Simulation summary

C16H21BrO (space group P21) by r2SCAN+rVV10 -> nearest neighbours (C–H) 1.08 Å, nearest neighbours (C–O) 1.36 Å, nearest neighbours (C–C) 1.39 Å, nearest neighbours (C–Br) 1.91 Å